Computed values

When PbMn2F8 [I-42m, no. 121] is calculated with r2SCAN+U, the electron mass (in the ab plane) is 1.8 m_e and the electron mass (along c) is 2.1 m_e.